Computed values

formula	space group	case	functional	remark	result
Sc4PAsBi2	P2/m, #10	-	r2SCAN-L	-	N(E) within ~0.2 eV of EF 0.237 states/eV per atom
NbPdAl	P63/mmc	-	PBEsol	-	N(E) within ~0.2 eV of EF 0.717 states/eV per atom; G_VRH 54.89 GPa; isotropic Young's modulus in the Voigt–Reuss–Hill (VRH) scheme 149.2 GPa; C11 283.1 GPa; C12 138.2 GPa; C13 119.9 GPa
Co2PtTe6(11-20)	P-31m, #162	10.0 Å thick	EV93	-	N(E) within ~0.2 eV of EF 0.759 states/eV per atom
Ta2NbP	Cmcm	(010) surface, 9.6 Å film	PBEsol	-	N(E) within ~0.2 eV of EF 0.839 states/eV per atom
Mn2AlPb	I4mm	-	HSE06	-	N(E) within ~0.2 eV of EF 0.440 states/eV per atom; average band velocity magnitude at EF 2.729 10⁵ m/s; G_VRH 79.32 GPa; isotropic Young's modulus in the Voigt–Reuss–Hill (VRH) scheme 195.6 GPa; C11 274.4 GPa; C12 26.29 GPa
ordered GaTe0.5S0.5	P4/mmm, #123	2 GPa	PBEsol	-	N(E) within ~0.2 eV of EF 0.336 states/eV per atom; average band velocity magnitude at EF 9.107 10⁵ m/s
Sn3Pb2Si3	P3m1	on the lattice of Sn3Ge2Si3	r2SCAN	-	N(E) within ~0.2 eV of EF 0.113 states/eV per atom
MgPd2Ag	Fm-3m	-	rSCAN	-	N(E) within ~0.2 eV of EF 0.192 states/eV per atom; average band velocity magnitude at EF 9.953 10⁵ m/s
Pd7AlGe2	I4/mmm, #139	-	r2SCAN+rVV10	-	N(E) within ~0.2 eV of EF 0.285 states/eV per atom
Ba2Cd2Au4ZnCu	C222, #21	keeping the Ba2Cd2Au4ZnAg lattice	HSE06	doubtful	N(E) within ~0.2 eV of EF 0.322 states/eV per atom
3R-NbSe2	R3m	-	HSE12s	-	N(E) within ~0.2 eV of EF 0.770 states/eV per atom; average band velocity magnitude at EF 2.767 10⁵ m/s
Ti3VC2N2	R-3m, #166	-	SCAN	-	N(E) within ~0.2 eV of EF 0.387 states/eV per atom
Ni6SnTe2	I4mm, #107	-	HSE12s	-	N(E) within ~0.2 eV of EF 0.395 states/eV per atom
inverse perovskite La3InO	-	-	PBEsol	-	N(E) within ~0.2 eV of EF 0.620 states/eV per atom; G_VRH 40.10 GPa; isotropic Young's modulus in the Voigt–Reuss–Hill (VRH) scheme 101.7 GPa; C11 134.4 GPa; C12 42.35 GPa; C44 36.58 GPa
Ca2CuZn6	P-3m1, #164	-	HSE06	doubtful	N(E) within ~0.2 eV of EF 0.324 states/eV per atom
Mn3Co4Ge	I4/mmm, #139	(100)-plane biaxial strain: +0.8%	r2SCAN	-	N(E) within ~0.2 eV of EF 0.608 states/eV per atom; spin polarisation in the vicinity of the Fermi level 78.24 %; largest local spin magnetic moment μ_spin 3.164 Bohr magnetons; energy relative to the unstrained structure 1.922 meV/atom; average in-plane normal stress (+ tensile, − compressive) 3.184 GPa